DFT results

clinopyroxene MgGeO3 (C2/c, #15) was studied in SevenNet-l3i5+D3(BJ) (machine-learned potential), where its cell volume (40 atoms) equals 440.4 Å³.
Within r2SCAN, CaSrAs4 (C2/m, #12) is found to have a cell volume of 297.9 Å³ and a number of formula units Z of 2.